Simulation summary

Crystal	Space group	Functional	Result	lab value
nickel selenide (Ni3Se4)	R-3m	r2SCAN+rVV10	E_above_hull 100 meV/atom; cohesive energy of the solid 3.93 eV atom⁻¹; DOS at E_F 0.39 per eV per atom; unrenormalised electronic heat capacity coefficient 6.51 mJ/(mol K²); calculated density 6.80 g/cm3	Ni3Se4 (trüstedite, Fd-3m): density 6.62 g/cm³ (calculated from X-ray cell)
Mg2Pd3Au intermetallic	Cmmm	r2SCAN meta-GGA	E_above_hull 0.0 meV/atom; cohesive energy of the solid 3.80 eV atom⁻¹; DOS at E_F 0.24 per eV per atom; unrenormalised electronic heat capacity coefficient 3.48 mJ/(mol K²); calculated density 9.90 g/cm3; formation energy per atom including spin-orbit coupling -0.611 eV atom⁻¹	-
ThZn4 intermetallic	I4/mmm	r2SCAN meta-GGA	E_above_hull 0.0 meV/atom; cohesive energy of the solid 2.70 eV atom⁻¹; DOS at E_F 0.43 per eV per atom; unrenormalised electronic heat capacity coefficient 5.00 mJ/(mol K²); calculated density 8.87 g/cm3; formation energy per atom including spin-orbit coupling -0.339 eV atom⁻¹	-
CaZn2Ge2	I4/mmm	r2SCAN meta-GGA	E_above_hull 23 meV/atom; cohesive energy of the solid 2.93 eV atom⁻¹; DOS at E_F 0.21 per eV per atom; unrenormalised electronic heat capacity coefficient 2.45 mJ/(mol K²); calculated density 5.47 g/cm3	-
scandium niobium nitride (Sc5NbN6)	C2/m	r2SCAN meta-GGA	E_above_hull 23 meV/atom; cohesive energy of the solid 6.66 eV atom⁻¹; DOS at E_F 0.22 per eV per atom; unrenormalised electronic heat capacity coefficient 6.4 mJ/(mol K²); calculated density 4.99 g/cm3	-
Au4Zn2In	R-3m	r2SCAN meta-GGA	E_above_hull 77 meV/atom; cohesive energy of the solid 2.86 eV atom⁻¹; DOS at E_F 0.26 per eV per atom; unrenormalised electronic heat capacity coefficient 4.27 mJ/(mol K²); calculated density 13.44 g/cm3; formation energy per atom including spin-orbit coupling -0.146 eV atom⁻¹	-
Mg3Rh4Sn intermetallic	P4/mmm	r2SCAN meta-GGA	E_above_hull 0.0 meV/atom; cohesive energy of the solid 4.39 eV atom⁻¹; DOS at E_F 0.33 per eV per atom; unrenormalised electronic heat capacity coefficient 6.16 mJ/(mol K²); calculated density 8.29 g/cm3; formation energy per atom including spin-orbit coupling -0.617 eV atom⁻¹	-
hafnium niobium nitride (Hf4NbN5)	I4/m	r2SCAN meta-GGA	E_above_hull 47 meV/atom; cohesive energy of the solid 7.34 eV atom⁻¹; DOS at E_F 0.22 per eV per atom; unrenormalised electronic heat capacity coefficient 5.3 mJ/(mol K²); calculated density 12.72 g/cm3; formation energy per atom including spin-orbit coupling -1.750 eV atom⁻¹	-
CuZr6N4	Cmcm	r2SCAN meta-GGA	E_above_hull 5 meV/atom; cohesive energy of the solid 6.69 eV atom⁻¹; DOS at E_F 0.32 per eV per atom; unrenormalised electronic heat capacity coefficient 8.4 mJ/(mol K²); calculated density 7.14 g/cm3	-
BaCuGe2	R-3m	r2SCAN meta-GGA	E_above_hull 106 meV/atom; cohesive energy of the solid 3.79 eV atom⁻¹; DOS at E_F 0.30 per eV per atom; unrenormalised electronic heat capacity coefficient 2.80 mJ/(mol K²); calculated density 6.28 g/cm3	-
titanium niobium aluminum carbide (Ti3NbAl2C2)	P3m1	r2SCAN meta-GGA	E_above_hull 7 meV/atom; cohesive energy of the solid 6.12 eV atom⁻¹; DOS at E_F 0.33 per eV per atom; unrenormalised electronic heat capacity coefficient 6.16 mJ/(mol K²); calculated density 4.66 g/cm3	-
V6SnP	Pm-3	r2SCAN meta-GGA	E_above_hull 82 meV/atom; cohesive energy of the solid 4.69 eV atom⁻¹; DOS at E_F 0.84 per eV per atom; unrenormalised electronic heat capacity coefficient 15.76 mJ/(mol K²); calculated density 6.94 g/cm3; formation energy per atom including spin-orbit coupling -0.360 eV atom⁻¹	-
magnesium silver germanide (Mg6Ag5Ge)	P2/m	r2SCAN meta-GGA	E_above_hull 50 meV/atom; cohesive energy of the solid 2.56 eV atom⁻¹; DOS at E_F 0.31 per eV per atom; unrenormalised electronic heat capacity coefficient 8.8 mJ/(mol K²); calculated density 5.77 g/cm3	-
lanthanum iridium aluminum boride (La2Ir5AlB2)	P4/mbm	r2SCAN meta-GGA	E_above_hull 236 meV/atom; cohesive energy of the solid 6.58 eV atom⁻¹; DOS at E_F 0.25 per eV per atom; unrenormalised electronic heat capacity coefficient 5.9 mJ/(mol K²); calculated density 13.9 g/cm3; formation energy per atom including spin-orbit coupling -0.604 eV atom⁻¹	-
D03 TaW3	-	r2SCAN meta-GGA	E_above_hull 6 meV/atom; cohesive energy of the solid 8.06 eV atom⁻¹; DOS at E_F 0.40 per eV per atom; unrenormalised electronic heat capacity coefficient 3.76 mJ/(mol K²); calculated density 18.65 g/cm3; formation energy per atom including spin-orbit coupling -0.090 eV atom⁻¹	-
LaAuZn3 intermetallic	I4mm	r2SCAN meta-GGA	E_above_hull 19 meV/atom; cohesive energy of the solid 2.85 eV atom⁻¹; DOS at E_F 0.71 per eV per atom; unrenormalised electronic heat capacity coefficient 8.35 mJ/(mol K²); calculated density 8.81 g/cm3; formation energy per atom including spin-orbit coupling -0.509 eV atom⁻¹	-
Y5Ir4Zn	P4/mmm	r2SCAN meta-GGA	E_above_hull 54 meV/atom; cohesive energy of the solid 5.85 eV atom⁻¹; DOS at E_F 0.33 per eV per atom; unrenormalised electronic heat capacity coefficient 7.8 mJ/(mol K²); calculated density 10.38 g/cm3; formation energy per atom including spin-orbit coupling -0.769 eV atom⁻¹	-
ThCr2Si2-type NdCo2P2	-	r2SCAN meta-GGA	E_above_hull 0.0 meV/atom; DOS at E_F 0.37 per eV per atom; unrenormalised electronic heat capacity coefficient 4.40 mJ/(mol K²); calculated density 7.26 g/cm3; net magnetisation without the 4f contribution 1.74 μB per formula unit	-
LaRuPd2Al4	R-3m	r2SCAN meta-GGA	E_above_hull 69 meV/atom; cohesive energy of the solid 4.89 eV atom⁻¹; DOS at E_F 0.45 per eV per atom; unrenormalised electronic heat capacity coefficient 8.48 mJ/(mol K²); calculated density 6.51 g/cm3	-
Hf2TaCo intermetallic	P4/mmm	r2SCAN meta-GGA	E_above_hull 80 meV/atom; cohesive energy of the solid 6.48 eV atom⁻¹; DOS at E_F 0.78 per eV per atom; unrenormalised electronic heat capacity coefficient 7.36 mJ/(mol K²); calculated density 13.79 g/cm3; formation energy per atom including spin-orbit coupling -0.138 eV atom⁻¹	-
CaAuGa2Al intermetallic	Imm2	r2SCAN meta-GGA	E_above_hull 0.0 meV/atom; cohesive energy of the solid 3.54 eV atom⁻¹; DOS at E_F 0.32 per eV per atom; unrenormalised electronic heat capacity coefficient 3.75 mJ/(mol K²); calculated density 6.83 g/cm3; formation energy per atom including spin-orbit coupling -0.602 eV atom⁻¹	-
YCoAl intermetallic	P-62m	r2SCAN meta-GGA	E_above_hull 53 meV/atom; cohesive energy of the solid 4.48 eV atom⁻¹; DOS at E_F 0.62 per eV per atom; unrenormalised electronic heat capacity coefficient 4.41 mJ/(mol K²); calculated density 5.34 g/cm3	-
cesium uranium titanium selenide (CsUTiSe5)	Pmma	r2SCAN+rVV10	E_above_hull 1 meV/atom; cohesive energy of the solid 4.56 eV atom⁻¹; DOS at E_F 0.36 per eV per atom; unrenormalised electronic heat capacity coefficient 6.80 mJ/(mol K²); calculated density 6.16 g/cm3; formation energy per atom including spin-orbit coupling -1.418 eV atom⁻¹	-
CaAg4Sn12 intermetallic	Im-3	r2SCAN meta-GGA	E_above_hull 153 meV/atom; cohesive energy of the solid 3.05 eV atom⁻¹; DOS at E_F 0.42 per eV per atom; unrenormalised electronic heat capacity coefficient 16.8 mJ/(mol K²); calculated density 6.96 g/cm3; formation energy per atom including spin-orbit coupling 0.053 eV atom⁻¹	-
CaAgSn2 intermetallic	P4/mmm	r2SCAN meta-GGA	E_above_hull 114 meV/atom; cohesive energy of the solid 3.18 eV atom⁻¹; DOS at E_F 0.40 per eV per atom; unrenormalised electronic heat capacity coefficient 3.76 mJ/(mol K²); calculated density 6.64 g/cm3; formation energy per atom including spin-orbit coupling -0.308 eV atom⁻¹	-
Sc8Fe2Al intermetallic	C2/m	r2SCAN meta-GGA	E_above_hull 145 meV/atom; cohesive energy of the solid 4.11 eV atom⁻¹; DOS at E_F 0.64 per eV per atom; unrenormalised electronic heat capacity coefficient 16.7 mJ/(mol K²); calculated density 3.50 g/cm3	-
Cu2GeTe3	P1	r2SCAN+rVV10	E_above_hull 25 meV/atom; cohesive energy of the solid 3.39 eV atom⁻¹; DOS at E_F 0.19 per eV per atom; unrenormalised electronic heat capacity coefficient 2.64 mJ/(mol K²); calculated density 6.11 g/cm3; formation energy per atom including spin-orbit coupling -0.083 eV atom⁻¹	Cu2GeTe3 (diamond type): density 6.14 g/cm³; Cu2GeTe3 (phase not stated): formation enthalpy -92 kJ/mol (298 K, EMF)
zirconium vanadium sulfide (Zr9V4S)	Cmcm	r2SCAN meta-GGA	E_above_hull 44 meV/atom; cohesive energy of the solid 5.43 eV atom⁻¹; DOS at E_F 1.02 per eV per atom; unrenormalised electronic heat capacity coefficient 33.7 mJ/(mol K²); calculated density 6.30 g/cm3	-
titanium nickel carbide (Ti4NiC2)	Cmcm	r2SCAN meta-GGA	E_above_hull 39 meV/atom; cohesive energy of the solid 6.24 eV atom⁻¹; DOS at E_F 0.48 per eV per atom; unrenormalised electronic heat capacity coefficient 7.84 mJ/(mol K²); calculated density 5.26 g/cm3	-
Cu2PtGa intermetallic	P4/mmm	r2SCAN meta-GGA	E_above_hull 19 meV/atom; cohesive energy of the solid 4.41 eV atom⁻¹; DOS at E_F 0.42 per eV per atom; unrenormalised electronic heat capacity coefficient 3.92 mJ/(mol K²); calculated density 12.38 g/cm3; formation energy per atom including spin-orbit coupling -0.321 eV atom⁻¹	-
CaZr4N5	Immm	r2SCAN meta-GGA	E_above_hull 29 meV/atom; cohesive energy of the solid 6.73 eV atom⁻¹; DOS at E_F 0.26 per eV per atom; unrenormalised electronic heat capacity coefficient 6.1 mJ/(mol K²); calculated density 6.37 g/cm3	-
TaH	Cccm	r2SCAN meta-GGA	E_above_hull 0.0 meV/atom; cohesive energy of the solid 5.36 eV atom⁻¹; DOS at E_F 0.21 per eV per atom; unrenormalised electronic heat capacity coefficient 0.98 mJ/(mol K²); calculated density 14.81 g/cm3; formation energy per atom including spin-orbit coupling -0.217 eV atom⁻¹	TaH (phase not stated): density 15.1 g/cm³ (298 K)